r²SCAN+rVV10 predicts that tetragonal La₅PtTe₄ (space group I4/mmm) has a CIELAB lightness of 51, an a* coordinate in CIELAB color space of 6, a b* of -9 and a chroma (C*_ab) of 11.
r2SCAN meta-GGA predicts that BaPdPtSn2 (space group P4/nmm) has a CIELAB lightness of 81, an a* coordinate in CIELAB color space of 1, a b* of 16 and a chroma (C*_ab) of 16.
r2SCAN meta-GGA predicts that Sr2RuPt3Ge4 (space group P-4m2) has a CIELAB lightness of 81, an a* coordinate in CIELAB color space of -2, a b* of 11 and a chroma (C*_ab) of 12.
r2SCAN meta-GGA predicts that orthorhombic SrNiIn (space group Pnma) has a CIELAB lightness of 80, an a* coordinate in CIELAB color space of -3, a b* of 4 and a chroma (C*_ab) of 5.
r2SCAN meta-GGA gives tetragonal Ca₄YPt₅ (space group P4/mmm) a CIELAB lightness of 86, an a* coordinate in CIELAB color space of 0.00, a b* of 11 and a chroma (C*_ab) of 11.
r2SCAN meta-GGA predicts that tetragonal La₂Ir₃PdAl₄ (space group P-4m2) has a CIELAB lightness of 77, an a* coordinate in CIELAB color space of 1, a b* of -4 and a chroma (C*_ab) of 4.
r2SCAN meta-GGA predicts that trigonal Hf₂Rh₃Al (space group P-3m1) has a CIELAB lightness of 70, an a* coordinate in CIELAB color space of 5, a b* of 2 and a chroma (C*_ab) of 5.
r2SCAN meta-GGA gives orthorhombic ScHf₂Cu₄Si₄ (space group Immm) a CIELAB lightness of 76, an a* coordinate in CIELAB color space of 1, a b* of 0.00 and a chroma (C*_ab) of 1.